Simulation summary

| formula | symmetry | case | functional | splitting of the conduction edge between the spins by G0W0 from r2SCAN [eV] | splitting of the valence edge between the spins by G0W0 from r2SCAN [eV] |
|---|---|---|---|---|---|
| alpha-Sr2VO4 | I4/mmm | start: r²SCAN | G0W0@r²SCAN | 0.00 | 0.00 |